{"formula": "SrSiP₂", "sg": "I4̄2d, tetragonal", "xc": "DFT-r2SCAN", "theoretical VBM–CBM gap [eV]": 1.51}
{"formula": "tetradymite (Bi₂Te₂S)", "case": "mobile holes (h⁺)", "xc": "HSE06 + SOC", "thermoelectric power at 300 K and a carrier density of 1e+18 cm⁻³ [μV K⁻¹]": 399, "thermoelectric power at 300 K and a carrier density of 1e+19 cm⁻³ [μV K⁻¹]": 244, "thermoelectric power at 300 K and a carrier density of 1e+20 cm⁻³ [μV K⁻¹]": 107, "thermoelectric power at 300 K and a carrier density of 1e+21 cm⁻³ [μV K⁻¹]": 34}